Sr3EuHf4O12 [Pm] by r2SCAN => ΔE_hull 1 meV per atom, E_coh per atom 7.00 eV atom⁻¹, ρ 8.05 g/cm3, formation energy with SOC -3.640 eV atom⁻¹
UMnRbS3 [Cmcm] by r2SCAN+rVV10 => electric field gradient Vzz at Rb 2.15 ×10²¹ V/m², EFG asymmetry (Rb) 0.41, size of the Rb NMR quadrupolar coupling CQ 6.93 MHz, highest Rb NQR frequency 3.56 MHz, electric field gradient Vzz at Mn -5.04 ×10²¹ V/m², EFG asymmetry (Mn) 0.16
Pt4GaSi3 [Pm] by r2SCAN => 46 component of the elastic stiffness tensor in Voigt notation 2.2 GPa
InTi2Hf [P4/mmm] by PBEsol => D(E) averaged from about 0.4 eV below to about 0.4 eV above EF 1.154 states/eV per atom
SnBiSe [P3m1] by HSE06 => calculated minimum direct energy gap 0.40 eV, bandgap calculated with spin–orbit coupling (SOC) 0.00 eV
Mn5VTi4 [P4/mmm] by r2SCAN (remark: metallic, and in good metals electrons carry most of the heat) => B/G 1.57, longitudinal sound velocity 5.08 km s⁻¹, transverse acoustic velocity 2.98 km s⁻¹, average elastic wave velocity vm 3.31 km s⁻¹, characteristic Debye temperature Θ 412 K, minimum lattice thermal conductivity 1.1 W/m·K
Mn2FeV3P6O24 [P1] by r2SCAN+U shifted to the HSE06 gap => calculated absorption onset relative to the band gap 0.01 eV, absorption threshold for vertical transitions at α = 10 μm⁻¹ 1.84 eV, direct-transition absorption coefficient α(589 nm) 2.7 per μm, theoretical maximum power conversion efficiency of a 0.5 μm thick solar cell from direct absorption 16.7 %
Al2Nb [Cmmm] by r2SCAN (remark: metallic, and in good metals electrons carry most of the heat) => B/G 1.54, longitudinal sound velocity 7.09 km s⁻¹, transverse acoustic velocity 4.18 km s⁻¹, average elastic wave velocity vm 4.63 km s⁻¹, characteristic Debye temperature Θ 546 K, minimum lattice thermal conductivity 1.3 W/m·K
ordered PuAs0.75P0.25 [Pm-3m], +1.5% biaxial strain in the (001) plane, other dimensions held by r2SCAN (remark: doubtful: the cells may be in different spin or electronic states, so their differences needn't come from the stated change) => D(E) averaged from about 0.2 eV below to about 0.2 eV above EF 0.852 states/eV per atom, DOS spin polarization near EF 99.32 %, maximum atom-resolved spin moment 4.770 μB, E_strain -0.285 meV per atom
defect chalcopyrite Ga2HgS4(1 0 3) slab by r2SCAN+rVV10 => surface energy γ 0.69 J/m2
Ce2RbBr6 [C2/c] by r2SCAN+U shifted to the HSE06 gap => refractive index extrapolated to infinite wavelength 2.08, electronic dielectric constant 4.31, n(589 nm) 1.77, birefringence Δn at long wavelengths 0.706, birefringence value (Δn) at λ = 589 nm 0.071, absorption threshold for vertical transitions at α = 1 μm⁻¹ 0.95 eV
BeGeN2 [Pna21] by r2SCAN => upper bound on the polarization switching barrier 293 meV per atom, upper bound on the polar well depth 293 meV per atom, excess energy of the non-polar reference phase over the polar crystal 293 meV per atom
Ge [P43212], +3% biaxial strain in the (100) plane, other dimensions held by r2SCAN => strong optical absorption onset E_onset at 10 μm⁻¹ 1.249 eV, reflectance at 589 nm 58.92 %, n(589 nm) 5.698, extinction coefficient κ (λ = 589 nm) 3.259, n(193 nm) 0.887, extinction coefficient κ (λ = 193 nm) 2.422; vs lab value: unstrained Ge (Fd-3m): refractive index 4.2 (at 2100 nm)
Ni13Nd3B2 [P6/mmm] by r2SCAN => unscreened intraband plasma energy 2.52 eV, lowest-energy plasmon 13.74 eV, localized surface plasmon resonance quality factor −ε1/ε2 at 633 nm 0.26, solar absorptivity of the opaque material 36 %, visible transmittance T_vis at a film thickness of 10 nm 21 %, hyperbolic bandwidth 0.00 eV
SnNiZr4 [I422] by MACE-MPA-0 (machine-learned potential) => lowest optical-branch frequency at the BZ center (negative for an imaginary mode) 49.00 cm^-1
PbSrTi2O6 [P4/mmm], on the lattice of BaSrTi2O6 by r2SCAN => mean NN distance 2.137 Å, average Pb-site bond length (12 nearest neighbors) 2.814 Å